Calculated properties

Task: estimate the GGA-PBEsol result for MgZn3STe3 (R3m).
Answer: unit cell volume (hexagonal axes) 639.4 Å³ and number of formula units Z 3

Task: estimate the r2SCAN+rVV10 result for Na3GdF6 (P21/c, no. 14).
Answer: unit cell volume 280.8 Å³ and number of atoms in the cell 20

Task: estimate the r2SCAN meta-GGA result for CoNiCuGe2 (Pmma, no. 51).
Answer: unit cell volume 127.2 Å³ and number of atoms in the cell 10

Q: What does TM give for TiCu4 (I4/m, no. 87)?
A: The unit cell volume is 121.8 Å³ and the number of atoms in the cell is 10.

Q: What does r2SCAN+rVV10 give for Y2PtTe (R-3m, no. 166)?
A: The unit cell volume (hexagonal axes) is 320.8 Å³, the number of formula units Z is 3 and the volume per atom is 26.73 Å³.

Q: What does r2SCAN meta-GGA give for Na3Li2NbO4(O2) (C2/c)?
A: The cell volume (Z = 4) is 589.9 Å³.

Task: estimate the HSE06+D3 result for Hg2HfCl6 (P-1, no. 2).
Answer: conventional cell volume (Z = 1) 229.9 Å³

Task: estimate the PET-MAD-S 1.6 (machine-learned potential) result for SrLaIr (P3m1).
Answer: conventional cell volume 108.9 Å³ and number of atoms in the cell 3

Q: What does PBEsol+D3 give for ZnCdAl4Se8 (C2, no. 5)?
A: The unit cell volume (28 atoms) is 661.9 Å³.

Task: estimate the r2SCAN meta-GGA result for La5Ga4 (C2/m, no. 12).
Answer: cell volume V (18 atoms) 514.9 Å³

Task: estimate the r2SCAN+rVV10 result for Y2HgS4 (Fd-3m).
Answer: cell volume V 1414 Å³ and number of atoms in the cell 56

Task: estimate the OFR2 result for C14 HfAl2 (P63/mmc, no. 194).
Answer: unit cell volume 202.6 Å³, number of formula units Z 4 and volume per atom 16.88 Å³

Task: estimate the DFT-LDA result for PoGa2S4 (I4/m, no. 87).
Answer: unit cell volume 317.7 Å³ and number of formula units Z 2

Task: estimate the r2SCAN+D3(BJ)-ATM result for Al4SbN3 (P21, no. 4).
Answer: unit-cell volume (16 atoms) 227.2 Å³ and volume per atom 14.20 Å³

Q: What does r2SCAN meta-GGA give for Ce2O2Cl5 (Cmmm)?
A: The unit cell volume (Z = 2) is 487.7 Å³ and the volume per atom is 27.09 Å³.

Task: estimate the PET-OMat-S (machine-learned potential) result for In3PAsSb (Cm).
Answer: cell volume (Z = 2) 367.8 Å³